Calculated properties

HSE06 gives Na$_{5}$H$_{4}$F (space group C2/m) a calculated band gap E$_{g}$ of 5.01 eV.
r2SCAN+rVV10 gives SiH (space group P-3m1) (T = 300 K) a lattice thermal conductivity (κ$_{l}$) along [100] of 18 W/m-K and a b-axis lattice thermal conductivity of 18 W/m-K.
HSE06 predicts that the PtNiO$_{2}$ (11-20) surface (space group R-3m) (5.7 Å thick) (remark: not the ground state) has a calculated band gap E$_{g}$ of 0.00 eV.
a dielectric-dependent hybrid + spin-orbit coupling predicts that β-Ga1.25Al0.75O3/β-Ga0.75Al1.25O3 (substrate: β-Ga1.25Al0.75O3(001)) (remark: this method failed a lab check: barrier for holes) has a VBO (β-Ga1.25Al0.75O3 relative to β-Ga0.75Al1.25O3) of 0.152 eV.